Q: What does r2SCAN give for La3Rh7Pt2 (No. 166)?
A: The energy above hull is 23 meV/atom, the cohesive energy is 5.77 eV/atom, the states at Fermi level is 0.70 per eV per atom, the unenhanced Sommerfeld coefficient is 19.8 mJ/(mol K²), the density is 11.52 g/cm³ and the formation energy with spin-orbit coupling is -0.660 eV/atom.

Q: What does r2SCAN give for Ti6VSb2 (No. 189)?
A: The energy above hull is 63 meV/atom, the cohesive energy is 4.54 eV/atom, the states at Fermi level is 0.79 per eV per atom, the unenhanced Sommerfeld coefficient is 16.83 mJ/(mol K²), the density is 5.97 g/cm³ and the formation energy with spin-orbit coupling is -0.331 eV/atom.

Q: What does r2SCAN give for Y6AsSe5 (No. 12)?
A: The energy above hull is 0.0 meV/atom, the cohesive energy is 5.36 eV/atom, the states at Fermi level is 0.42 per eV per atom, the unenhanced Sommerfeld coefficient is 12.0 mJ/(mol K²) and the density is 5.76 g/cm³.

Q: What does r2SCAN give for Tb2Rh3Ge5 (No. 72)?
A: The energy above hull is 0.0 meV/atom, the states at Fermi level is 0.46 per eV per atom, the unenhanced Sommerfeld coefficient is 10.8 mJ/(mol K²), the density is 9.27 g/cm³ and the net moment without 4f moments is 0.10 μB per formula unit.

Task: estimate the r2SCAN result for Mn2FeZn (No. 99).
Answer: energy above hull 79 meV/atom, cohesive energy 3.14 eV/atom, states at Fermi level 0.49 per eV per atom, unenhanced Sommerfeld coefficient 4.68 mJ/(mol K²) and density 7.06 g/cm³

Task: estimate the r2SCAN result for Gd5Si3 (No. 193).
Answer: energy above hull 8 meV/atom, cohesive energy 4.99 eV/atom, states at Fermi level 0.27 per eV per atom, unenhanced Sommerfeld coefficient 5.12 mJ/(mol K²) and density 7.07 g/cm³
Experiment gives it a density of 7.212 g/cm³ (X-ray).

Q: What does r2SCAN give for Pt2Ag2Au3 (No. 12)?
A: The energy above hull is 13 meV/atom, the cohesive energy is 3.95 eV/atom, the states at Fermi level is 0.37 per eV per atom, the unenhanced Sommerfeld coefficient is 6.09 mJ/(mol K²), the density is 16.97 g/cm³ and the formation energy with spin-orbit coupling is -0.040 eV/atom.

Task: estimate the r2SCAN result for HfAu2Zn3 (No. 191).
Answer: energy above hull 77 meV/atom, cohesive energy 3.20 eV/atom, states at Fermi level 0.31 per eV per atom, unenhanced Sommerfeld coefficient 4.38 mJ/(mol K²), density 12.78 g/cm³ and formation energy with spin-orbit coupling -0.283 eV/atom

Q: What does r2SCAN give for TiPdAuGa (F-43m)?
A: The energy above hull is 100 meV/atom, the cohesive energy is 4.26 eV/atom, the states at Fermi level is 0.52 per eV per atom, the unenhanced Sommerfeld coefficient is 4.92 mJ/(mol K²), the density is 11.11 g/cm³ and the formation energy with spin-orbit coupling is -0.515 eV/atom.

Task: estimate the r2SCAN result for Cr2RuRh (No. 8).
Answer: energy above hull 100 meV/atom, cohesive energy 4.65 eV/atom, states at Fermi level 0.72 per eV per atom, unenhanced Sommerfeld coefficient 6.80 mJ/(mol K²) and density 9.47 g/cm³

Q: What does r2SCAN give for Ca5PdIn4 (P4/mmm)?
A: The energy above hull is 40 meV/atom, the cohesive energy is 2.99 eV/atom, the states at Fermi level is 0.47 per eV per atom, the unenhanced Sommerfeld coefficient is 11.0 mJ/(mol K²) and the density is 4.75 g/cm³.

Q: What does r2SCAN give for Zr3Te (No. 86)?
A: The energy above hull is 13 meV/atom, the cohesive energy is 5.40 eV/atom, the states at Fermi level is 0.75 per eV per atom, the unenhanced Sommerfeld coefficient is 7.04 mJ/(mol K²), the density is 7.28 g/cm³ and the formation energy with spin-orbit coupling is -0.559 eV/atom.

Q: What does r2SCAN give for La9Mg3Co2 (No. 164)?
A: The energy above hull is 53 meV/atom, the cohesive energy is 3.60 eV/atom, the states at Fermi level is 1.38 per eV per atom, the unenhanced Sommerfeld coefficient is 45.6 mJ/(mol K²) and the density is 5.23 g/cm³.

Q: What does r2SCAN give for Y2Pd4InSn3 (P-4m2)?
A: The energy above hull is 69 meV/atom, the cohesive energy is 4.43 eV/atom, the states at Fermi level is 0.48 per eV per atom, the unenhanced Sommerfeld coefficient is 11.3 mJ/(mol K²), the density is 8.30 g/cm³ and the formation energy with spin-orbit coupling is -0.746 eV/atom.

Task: estimate the r2SCAN+rVV10 result for Hg2TeS (No. 115).
Answer: energy above hull 53 meV/atom, cohesive energy 1.91 eV/atom, states at Fermi level 0.008 per eV per atom, unenhanced Sommerfeld coefficient 0.072 mJ/(mol K²), density 7.76 g/cm³ and formation energy with spin-orbit coupling -0.162 eV/atom

Q: What does r2SCAN+rVV10 give for Y3In3TiS8 (R-3m)?
A: The energy above hull is 99 meV/atom, the cohesive energy is 4.95 eV/atom, the states at Fermi level is 0.02 per eV per atom, the unenhanced Sommerfeld coefficient is 0.8 mJ/(mol K²) and the density is 4.04 g/cm³.